DFT results

Formula	Space group	Theory	Result
Hf3SnB (hafnium tin boride)	Cmcm, No. 63	r2SCAN meta-GGA	imaginary part of the interband dielectric function at 0.5 eV 30; imaginary part of the interband dielectric function at 0.75 eV 18; imaginary part of the interband dielectric function at 1 eV 16; imaginary part of the interband dielectric function at 1.25 eV 17; imaginary part of the interband dielectric function at 1.5 eV 16; imaginary part of the interband dielectric function at 2 eV 17
TaV3Mo8 intermetallic	Cmmm, No. 65	r2SCAN meta-GGA	imaginary part of the interband dielectric function at 0.5 eV 81; imaginary part of the interband dielectric function at 0.75 eV 51; imaginary part of the interband dielectric function at 1 eV 40; imaginary part of the interband dielectric function at 1.25 eV 39; imaginary part of the interband dielectric function at 1.5 eV 37; imaginary part of the interband dielectric function at 2 eV 28
Zr3Ta intermetallic	Pmmn, No. 59	r2SCAN meta-GGA	imaginary part of the interband dielectric function at 0.5 eV 106; imaginary part of the interband dielectric function at 0.75 eV 70; imaginary part of the interband dielectric function at 1 eV 52; imaginary part of the interband dielectric function at 1.25 eV 38; imaginary part of the interband dielectric function at 1.5 eV 29; imaginary part of the interband dielectric function at 2 eV 17
Y3Mg3AgAl2 intermetallic	P-62m, No. 189	r2SCAN meta-GGA	imaginary part of the interband dielectric function at 0.5 eV 71; imaginary part of the interband dielectric function at 0.75 eV 40; imaginary part of the interband dielectric function at 1 eV 35; imaginary part of the interband dielectric function at 1.25 eV 30; imaginary part of the interband dielectric function at 1.5 eV 27; imaginary part of the interband dielectric function at 2 eV 21
Zr3IrPtAuZn3	P-6, No. 174	r2SCAN meta-GGA	imaginary part of the interband dielectric function at 3 eV 13; imaginary part of the interband dielectric function at 5 eV 10
Cu6ZnGa2 intermetallic	C2/m, No. 12	r2SCAN meta-GGA	imaginary part of the interband dielectric function at 0.5 eV 50; imaginary part of the interband dielectric function at 0.75 eV 17; imaginary part of the interband dielectric function at 1 eV 8.0; imaginary part of the interband dielectric function at 1.25 eV 5.5; imaginary part of the interband dielectric function at 1.5 eV 6.8; imaginary part of the interband dielectric function at 2 eV 10
Ba5Ga5Ge (barium gallium germanide)	P-6m2, No. 187	r2SCAN meta-GGA	imaginary part of the interband dielectric function at 3 eV 16; imaginary part of the interband dielectric function at 5 eV 4.1
NiGa2Al6 intermetallic	P-62m, No. 189	r2SCAN meta-GGA	imaginary part of the interband dielectric function at 3 eV 24; imaginary part of the interband dielectric function at 5 eV 4.1
ScZrCo2 intermetallic	P4/mmm, No. 123	r2SCAN meta-GGA	imaginary part of the interband dielectric function at 0.5 eV 17; imaginary part of the interband dielectric function at 0.75 eV 7.0; imaginary part of the interband dielectric function at 1 eV 5.8; imaginary part of the interband dielectric function at 1.25 eV 8.5; imaginary part of the interband dielectric function at 1.5 eV 14; imaginary part of the interband dielectric function at 2 eV 17
Ni3Cu intermetallic	Imm2, No. 44	r2SCAN meta-GGA	imaginary part of the interband dielectric function at 3 eV 10; imaginary part of the interband dielectric function at 5 eV 4.8
ordered Hf0.25Ti0.75As0.5P0.5	P3m1, No. 156	r2SCAN meta-GGA	imaginary part of the interband dielectric function at 3 eV 16; imaginary part of the interband dielectric function at 5 eV 9.4
La2PdPt3Sb4 (lanthanum palladium platinum antimonide)	P-4m2, No. 115	r2SCAN meta-GGA	imaginary part of the interband dielectric function at 3 eV 11; imaginary part of the interband dielectric function at 5 eV 7.3
La2NiRh3As4 (lanthanum nickel rhodium arsenide)	P-4m2, No. 115	r2SCAN meta-GGA	imaginary part of the interband dielectric function at 0.5 eV 77; imaginary part of the interband dielectric function at 0.75 eV 37; imaginary part of the interband dielectric function at 1 eV 26; imaginary part of the interband dielectric function at 1.25 eV 25; imaginary part of the interband dielectric function at 1.5 eV 16; imaginary part of the interband dielectric function at 2 eV 11
La4Au5Ge2 (lanthanum gold germanide)	P2/m, No. 10	r2SCAN meta-GGA	imaginary part of the interband dielectric function at 0.5 eV 64; imaginary part of the interband dielectric function at 0.75 eV 38; imaginary part of the interband dielectric function at 1 eV 28; imaginary part of the interband dielectric function at 1.25 eV 21; imaginary part of the interband dielectric function at 1.5 eV 23; imaginary part of the interband dielectric function at 2 eV 17
CuAl2-type Ta2Ni	-	r2SCAN meta-GGA	imaginary part of the interband dielectric function at 3 eV 18; imaginary part of the interband dielectric function at 5 eV 14
SrLa5Se6 (strontium lanthanum selenide)	C2/m, No. 12	r2SCAN+rVV10	imaginary part of the interband dielectric function at 3 eV 1.1; imaginary part of the interband dielectric function at 5 eV 7.7